Simulation summary

r²SCAN run on SmAgSi (P-62m) finished: unit-cell volume = 188.5 Å³, number of atoms in the cell = 9
EAM (force field) run on Ni₃Pt (#225) finished: cell volume V = 182.9 Å³, number of formula units Z = 4